First-principles data

r²SCAN predicts that KV2H5 (space group #12) has an E_f of -0.17 eV per atom.

r²SCAN+rVV10 gives NaYCl4 (space group P2/c) a magnetic moment of 0.00 Bohr magnetons per atom.

GGA-PBEsol predicts that InGaO2 (space group #166) has a lowest zone-centre optic mode frequency (negative when imaginary) of 59.41 cm^-1.

r²SCAN predicts that Ca2AlNbO6 (space group #148) has a ρ_calc of 4.43 g cm⁻³, a decomposition energy (negative if stable) of 10 meV/atom and an E_coh per atom of 6.39 eV per atom.